Calculations on PbFCl-type ZrOS with DFT (r2SCAN) yield a calculated band gap of 1.19 eV.
With revM11, we obtain for ZrMgN2 (I4_1/amd) (-3% biaxial strain in the (001) plane, other dimensions held) a calculated band gap of 6.72 eV.
Calculations on AlB2N3 (C2/m) (at 1 GPa) with HSE06@PBE yield a calculated band gap of 4.36 eV.
With DFT (r2SCAN), we obtain for VAlGaInAs4 (Pm) (+2.4% uniaxial strain along [100], other dimensions held) a calculated band gap of 0.36 eV.
With hybrid DFT (HSE06), we obtain for NiCdRbCl6 (C2) a calculated band gap of 1.57 eV.
Calculations on BaCu2Se3 (P21/m) with hybrid DFT (HSE06) yield a calculated band gap of 0.00 eV.
Calculations on Ba2GaAsTe5 (Pnma) with hybrid DFT (HSE06) yield a calculated band gap of 1.63 eV.
Calculations on body-centered tetragonal In (+3% uniaxial strain along [001]) with hybrid DFT (HSE06) yield a calculated band gap of 0.00 eV. When unstrained In (I4/mmm) is measured, the band gap is 0 eV (a metal, no gap).
Calculations on AuBa2S (Pmmn) with hybrid DFT (HSE06) yield a calculated band gap of 0.00 eV.
With DD-r2SCANH, we obtain for Zn4Hg2S3Se3 (P3m1) (+1% uniaxial strain along [0001]) a calculated band gap of 1.70 eV.
Calculations on Zn2HgMg2Se5 (Cm) with r2SCAN+rVV10 yield a calculated band gap of 1.54 eV.
Calculations on ZnMgRbBr5 (C2/c) with hybrid DFT (HSE06) yield a calculated band gap of 4.73 eV.
With hybrid DFT (HSE06), we obtain for Na2FeAsO7C (P2_1/m) a calculated band gap of 3.52 eV.
Calculations on Ir2Ni (Cm) with hybrid DFT (HSE06) yield a calculated band gap of 0.00 eV.
Calculations on GaAuSe2 (P4_2/m) with hybrid DFT (HSE06) yield a calculated band gap of 3.37 eV.
Calculations on C16H14N4O2S (P-1) with hybrid DFT (HSE06) yield a calculated band gap of 3.57 eV.